Simulation summary

compound; space group; method; remark; d11 (SHG) [pm/V]; d31 (SHG) [pm/V]; d22 (SHG) [pm/V]; d33 (SHG) [pm/V]
Ba3Lu4O9; R3; r²SCAN; signs depend on the cell's orientation; -1.94; -0.06; -0.02; 0.02